Calculated properties

[DFT (r2SCAN)] Nb5Te4 (I4/m): W_ad on MgO(001) (r2SCAN) = 0.13 J m⁻², interface energy with MgO(001) (r2SCAN) = 1.33 J m⁻², W_adh/(2γ_film) on MgO(001) calculated with r²SCAN = 0.17
[DFT (r2SCAN)] La2RhAu (R-3m, rhombohedral): unscreened Drude ħω_p = 3.68 eV, lowest unscreened intraband plasma energy over electric-field directions = 3.43 eV, lowest plasmon energy = 11.04 eV, plasmonic figure of merit −ε′/ε″ at 633 nm = 0.45, solar absorptance of an opaque sample = 43 %, visible light transmittance of a 10 nm film = 30 %
[DFT (r2SCAN)] BiScGeO5 (C2/c, monoclinic): Ge–O nearest-neighbor distance = 1.74 Å, Sc–O nearest-neighbor distance = 2.00 Å, Bi–O nearest-neighbor distance = 2.09 Å
[r2SCAN + spin-orbit coupling] Li2O2 (P-62m), holes: S (600 K, doping 1e+18 cm⁻³) = 763 μV/K, S (600 K, doping 1e+19 cm⁻³) = 564 μV/K, S (600 K, doping 1e+20 cm⁻³) = 368 μV/K, S (600 K, doping 1e+21 cm⁻³) = 182 μV/K
[DFT (r2SCAN)] Pt8Ga2As (P4/mmm, tetragonal): absolute value of eQV_zz/h at the arsenic nucleus = 14.1 MHz, highest ν_NQR(As) = 7.04 MHz
[r2SCAN+rVV10] CaYCuTe3 (1 0 0) (P2_1/m, monoclinic), top layer CuTe, then Ca: outward relaxation of surface Te atoms relative to the slab center = 0.15 Å, outward relaxation of surface Cu atoms relative to the slab center = -0.44 Å
[DFT (r2SCAN)] Fe2CoSn3 (Cmmm, orthorhombic): main component V_zz of the EFG tensor at Fe = -3.61 ×10²¹ V/m², electric field gradient asymmetry η at the iron nucleus = 0.54, main component V_zz of the EFG tensor at Co = 1.11 ×10²¹ V/m², electric field gradient asymmetry η at the cobalt nucleus = 0.77, absolute value of eQV_zz/h at the cobalt nucleus = 11.3 MHz, highest ν_NQR(Co) = 2.26 MHz
[hybrid DFT (HSE06)] Sc4InN3 (P6_3/mmc, hexagonal): calculated VBM–CBM gap = 0.0 eV
[r2SCAN+rVV10] YRuClO6 (P21/c): calculated VBM–CBM gap = 0.7 eV
[DFT (r2SCAN)] WPd12Al3 (P4/mmm, tetragonal): interband ε_2 at 3 eV = 18, interband ε_2 at 5 eV = 5.6
[r2SCAN+U] Co2O(PO4) (C2/c, monoclinic): elastic stiffness C44 = 81.2 GPa, elastic stiffness C55 = 86.0 GPa, elastic stiffness C66 = 85.4 GPa, elastic stiffness C15 = -6.4 GPa, elastic stiffness C25 = -6.2 GPa, elastic stiffness C35 = -18.6 GPa
[DFT (r2SCAN)] Ba3ScIn4 (P4/mmm, tetragonal) (remark: metallic, and in good metals electrons carry most of the heat): bulk modulus divided by modulus of rigidity = 2.01, longitudinal speed of sound = 3.07 km s⁻¹, transverse sound velocity = 1.68 km s⁻¹, mean sound velocity v_m = 1.87 km s⁻¹, Debye temperature (Θ_D) = 173 K, theoretical minimum κ_L = 0.34 W/(m K)
[DFT (r2SCAN)] La2YAg5 (I4/mmm): ω_p = 3.29 eV, Fermi-surface rms average of v_F = 3.51 ×10⁵ m/s, ρ_0 × λ = 17.8 ×10⁻¹⁶ Ω m², minimum plasma energy ħω_p = 2.92 eV, maximum plasma frequency = 3.47 eV, ρλ product along the best axis = 16.3 ×10⁻¹⁶ Ω m²
[DFT (r2SCAN)] TiPdGe on 6H-SiC(000-1): specific interfacial energy = 1.23 J m⁻²
[DFT (r2SCAN)] normal spinel Mg2TiO4 (1 1 1), top layer a half-occupied layer of Mg, then 4 O: calculated surface gap = 3.74 eV
[r2SCAN shifted to the HSE06 gap] CsK2NpO4 (C2/m, monoclinic): direct optical absorption onset E_onset at 1 μm⁻¹ = 3.11 eV, calculated E_onset − E_g = 0.32 eV, direct optical absorption onset E_onset at 10 μm⁻¹ = 3.15 eV, α_dir(589 nm) = 0.00 per μm, ideal solar cell efficiency for a 0.5 μm thick absorber with direct absorption only = 3.0 %
[r2SCAN+rVV10] cubic Al(111) on orthorhombic ZrSi(001), fit 2: work of separation = 2.39 J m⁻², closest atomic contact across the interface = 2.62 Å, Φ(film) − Φ(substrate) = 0.563 eV
[DFT-PBEsol] Sn4S5 (I4/m), +2.4% biaxial strain in the (110) plane, other dimensions held: DOS near E_F (about ±0.2 eV) = 0.452 states/eV per atom, energy relative to the unstrained structure = 10.17 meV per atom, avg. in-plane stress (+ = tension) = 2.691 GPa
[r2SCAN with HSE06 band edges] Cu2HgSiSe3S (Cm, monoclinic), copper vacancy: acceptor ionization energy (0/−1) = 0.05 eV, transition level ε(0/−1) measured down from the CBM = 1.03 eV
[r2SCAN+U] Ni2MoO6 (P-31m, trigonal): largest site-resolved magnetic moment = 1.20 μB, volume magnetization μ_0M = 0.27 T, Fermi-level spin polarization magnitude = 100 %, energy gain of the FM state over the most stable alternative spin configuration = 12 meV per magnetic atom
[r2SCAN with HSE06 band edges] CaZr2TeO8 (Cmmm), Li on Ca's site, in the growth that favours it most: defect formation energy ΔH_D,q (q = +1, E_F = E_V) = 1.21 eV, defect formation energy ΔH_D,q (q = 0, E_F = E_V) = 1.69 eV, defect formation energy ΔH_D,q (q = -1, E_F = E_V) = 2.50 eV
[r2SCAN + spin-orbit coupling] Ca2Ge (Pnma, orthorhombic) (remark: The undoped crystal's own electrons and holes change the coefficient by 10 μV/K or more up to 10¹⁸ per cm³ at 600 K and up to 10¹⁹ at 900 K, and the second set's often at heavier doping and lower temperature too. Those values, of which some even have their sign reversed, hang on the gap, and on giving electrons and holes the same relaxation time. r2SCAN usually makes a gap too narrow. HSE06 gives these bands a gap of 0.74 eV): undoped Seebeck coefficient at 300 K = -201 μV/K, undoped Seebeck coefficient at 600 K = -159 μV/K, undoped Seebeck coefficient at 900 K = -163 μV/K
[r2SCAN with HSE06 band edges] TiSn3O8 (Immm), V on Sn's site, site 2b at 0 0.5 0.5, in the growth that favours it most: formation energy for E_F in the middle of the band gap = 0.13 eV
[r2SCAN+rVV10 with HSE06 band edges] hexagonal Mg(0001) on cubic K2Te(110), fit 3 (remark: this method failed a lab check: a barrier's change between two metals on one substrate): Schottky barrier to the conduction band = 0.671 eV, Schottky barrier to the valence band = 2.11 eV